Cu2Fe3Sb(PO4)6 [No. 1]
functional: r2SCAN+U
number of electrons in occupied 3d states per Cu atom: 9.2
band center ε_3d − E_VBM of occupied Cu states: -3.72 eV
number of electrons in occupied 3d states per Fe atom: 5.6
band center ε_3d − E_VBM of occupied Fe states: -5.68 eV
number of electrons in occupied 5s states per Sb atom: 0.7
band center ε_5s − E_VBM of occupied Sb states: -10.51 eV

wurtz-stannite Cu2FeSiS4, evaluated at temperature T = 600 K
functional: r2SCAN
single-grain lattice thermal conductivity κ_l (a axis, 100 nm grain): 1.6 W m-1 K-1
lattice thermal conductivity κ_L of an individual 100 nm crystallite along the b axis: 1.6 W m-1 K-1
κ_L ∥ c (within one 100 nm grain): 1.8 W m-1 K-1

Co2Pd [No. 227]
functional: r2SCAN
L* value: 81
a*: -1
b*: 0.00
CIELAB chroma C*: 1

HfVW2 [No. 216]
functional: PBEsol
lowest ω_opt(Γ) (< 0 if imaginary): 153.6 cm⁻¹
average distance an electron travels between collisions at 300 K: 4.560 nm

In0.875Ga0.125As/AlSb on GaSb(110)
functional: HSE06 + SOC
conduction band offset E_c(AlSb) − E_c(In0.875Ga0.125As): 1.46 eV
valence band offset E_v(In0.875Ga0.125As) − E_v(AlSb): -0.200 eV
computed band gap of In0.875Ga0.125As: 0.177 eV
computed band gap of AlSb: 1.43 eV

Li5Cu(PO4)(P2O7) [P-1]
functional: r2SCAN+U
volume: 11.0 Å³ per atom

β-MoSi2, (10-10)-oriented surface, a half-occupied layer of Mo termination above 2 Si, from the bulk band edges
functional: r2SCAN
surface IP: 3.76 eV

LaRuGa2 [Cmcm]
functional: r2SCAN+rVV10
modulus of rigidity: 32 GPa
Young modulus: 85 GPa

LaRh6GeAs3 [P-6m2]
functional: r2SCAN
bulk elastic modulus: 189 GPa

Au [R-3m], (0001) surface, 4.8 Å film
functional: PBEsol
DOS near E_F (about ±0.2 eV): 0.310 states/eV per atom

Ag2TiTeO6 [No. 146]
functional: r2SCAN
elastic constant C11: 204 GPa
elastic constant C12: 121 GPa
elastic constant C13: 70.6 GPa
elastic constant C33: 123 GPa
elastic constant C44: 0.7 GPa
elastic constant C14: 4.4 GPa

Ba4YZnRuMoO12 [Pmmn]
functional: r2SCAN+U+rVV10
magnetic moment per atom: 0.00 Bohr magnetons per atom